Computed values

formula; symmetry; theory; remark; result
NiAlCrO4; Imma, No. 74; r2SCAN+U; -; "unit-cell volume 272.4 Å³; number of atoms in the cell 28; volume per atom 9.730 Å³"
Sr3AlO4F; I4/mcm, No. 140; r2SCAN+rVV10; -; "unit-cell volume 502.6 Å³; number of atoms in the cell 36"
Pb2ZrHfO6; Pmm2, No. 25; SevenNet-l3i5 (machine-learned potential); -; "unit-cell volume 148.6 Å³; number of formula units Z 1"
Mn7Fe; Fm-3m, No. 225; r²SCAN; -; "unit-cell volume (32 atoms) 430.7 Å³; volume per atom 13.46 Å³"
Ga2AlTe4; I-42m, No. 121; r2SCAN-L; doubtful: it relaxed to a cell whose proportions differ from the given one's by over 8%; unit-cell volume (Z = 2) 455.6 Å³
TiTaNbRh; P4mm; PBEsol; -; "unit-cell volume 64.24 Å³; number of formula units Z 1"
titanium(IV) sulfide; Pca21, No. 29; r²SCAN; -; "unit-cell volume 209.2 Å³; number of formula units Z 4; volume per atom 17.43 Å³"
In3PAs2; P3m1, No. 156; PBE; -; "unit-cell volume 170.1 Å³; number of atoms in the cell 6"